DFT results

With PBEsol, we obtain for Mg$_{4}$As$_{3}$P$_{5}$ (P1, no. 1) a unit cell volume of 292.2 Å³ and a number of formula units Z of 1.

With r2SCAN+U, we obtain for La$_{3}$CuO$_{6}$ (P2/m, no. 10) a unit cell volume of 148.7 Å³, a number of formula units Z of 1 and a volume per atom of 14.87 Å³.